Simulation summary

Within HSE, Na6CoBr6Cl2 [R-3m, rhombohedral] is found to have a calculated energy gap of 3.96 eV.
Within r²SCAN, Ca2Ni3Cu [R-3m, rhombohedral] is found to have an interband imaginary permittivity ε″ at 0.5 eV of 44, an interband imaginary permittivity ε″ at 0.75 eV of 57, an interband imaginary permittivity ε″ at 1 eV of 46, an interband imaginary permittivity ε″ at 1.25 eV of 32, an interband imaginary permittivity ε″ at 1.5 eV of 25 and an interband imaginary permittivity ε″ at 2 eV of 15.